First-principles data

At the RPBE level, SrBi2Nb2O9 (Cmc21) shows an energy of formation of -2.13 eV per atom.
According to r2SCAN+rVV10, Sn6Br5Cl7 (Amm2) has an energy of formation of -0.98 eV per atom.
According to r2SCAN+rVV10, Cs3Y3ThTe8 (R-3m) has a nearest neighbours (Y–Te) of 3.09 Å, a nearest neighbours (Th–Te) of 3.15 Å and a nearest neighbours (Cs–Te) of 3.79 Å.
At the HSE level, YAgF4 (Cmmm) shows a calculated least direct gap of 4.38 eV and a calculated band gap with spin-orbit coupling of 4.25 eV.
According to r²SCAN, Sr3Cu4Sb4 (Immm) has a field gradient Vzz (Cu) of 1.39 ×10²¹ V/m², a field gradient's asymmetry (Cu) of 0.88, a quadrupole coupling size (Cu) of 7.40 MHz and a highest NQR line (Cu) of 4.15 MHz.
At the SOGGA level, SrGaSiH (P3m1) (biaxial ε_∥ = +2.4%, (10-10) plane) shows an energy relative to the unstrained cell of 7.052 meV/atom and a mean in-plane stress, positive in tension of 2.594 GPa.
According to BEEF-vdW, the (101) surface of Ba8Mg (I4/mmm) (9.0 Å film) has a calculated band gap of 0.00 eV.
According to r²SCAN, ScMn3Ni8 (P3m1) has an electrons per atom (filled shells, Sc 3d) of 2.0, a band centre from the Fermi level (filled shells, Sc 3d) of -2.57 eV, an electrons per atom (filled shells, Mn 3d) of 5.6, a band centre from the Fermi level (filled shells, Mn 3d) of -2.95 eV, an electrons per atom (filled shells, Ni 3d) of 8.9 and a band centre from the Fermi level (filled shells, Ni 3d) of -2.22 eV.
At the r²SCAN level, a neutral Ge vacancy in LiNbO3-type ZnGeO3 (R3c) (Ge-rich) shows a change of net moment of 0.0 μB.
At the r2SCAN+rVV10 level, RbCeCdTe3 (Cmcm) shows an energy above hull of 0.0 meV/atom, a cohesive energy of 3.63 eV/atom, a density of 5.41 g/cm³ and a formation energy with spin-orbit coupling of -1.284 eV/atom.
At the r²SCAN level, La2Ir4GaAs3 (P-4m2) shows a mean Bader charge (La) of 1.61 e, a mean Bader charge (Ir) of -0.85 e, a mean Bader charge (Ga) of 0.51 e and a mean Bader charge (As) of -0.11 e.
According to r²SCAN, HfTiIr (Imma) has a reflectance (450 nm) of 50 %, a reflectance (550 nm) of 52 %, a reflectance (633 nm) of 57 % and a reflectance (650 nm) of 58 %.
At the LDA level, ZnGaAl (F-43m) shows an energy of formation of 0.02 eV per atom.
At the r²SCAN level, La2Y3Ni2 (C2/m) shows a resistivity times mean free path along worst axis of 26.5 ×10⁻¹⁶ Ω m² and a spin polarisation of current of 7 %.
At the r2SCAN+U+rVV10 level, RbCuScBr6 (P1) shows a volume of 31.4 Å³ per atom.
At the r²SCAN level, Ir5PtAl6 (Cmmm) shows a nearest neighbours (Ir–Al) of 2.58 Å and a nearest neighbours (Pt–Al) of 2.63 Å.